Simulation summary

Task: estimate the r2SCAN + SOC result for FePtAl2 (Fm-3m).
Answer: magnetic anisotropy constant K 7.27 MJ/m³ and E_MAE 2.4 meV per magnetic atom

Task: estimate the HSE06 hybrid DFT result for ScAuS2 (P3m1).
Answer: lowest optical phonon frequency at Γ (imaginary shown as negative) -75.73 cm-1

Q: What does RPA@r2SCAN give for ZrIrZnIn (F-43m)?
A: The formation enthalpy is -0.50 eV per atom.

Task: estimate the HSE06 hybrid DFT result for NiMn2O4 (Fdd2).
Answer: calculated energy band gap 2.87 eV

Task: estimate the r2SCAN + SOC result for bismuth selenide (Bi2Se3) (P21/m) (remark: The undoped crystal's own electrons and holes change the coefficient by 10 μV/K or more up to 10¹⁹ per cm³ at 600 K and up to 10²⁰ at 900 K, and the second set's often at heavier doping and lower temperature too. Those values, of which some even have their sign reversed, hang on the gap, and on giving electrons and holes the same relaxation time. r2SCAN usually makes a gap too narrow. HSE06 gives these bands a gap of 0.62 eV).
Answer: intrinsic Seebeck coefficient at 300 K with DOS scattering -750 μV K⁻¹, intrinsic Seebeck coefficient at 600 K with DOS scattering -366 μV K⁻¹ and intrinsic Seebeck coefficient at 900 K with DOS scattering -244 μV K⁻¹

Task: estimate the HSE06 hybrid DFT result for Fe2ZrSi (Fm-3m).
Answer: calculated energy band gap 2.10 eV

Task: estimate the r2SCAN meta-GGA result for SrAg2In (P63/mmc).
Answer: formation enthalpy -0.30 eV per atom

Task: estimate the r2SCAN+rVV10 result for C5H7AgO2 (P21/c).
Answer: modulus of elasticity in shear 7.6 GPa, tensile modulus 20.3 GPa, Poisson's ratio ν 0.33, theoretical density 2.64 g/cm3, bulk modulus B 19.2 GPa and AU 1.1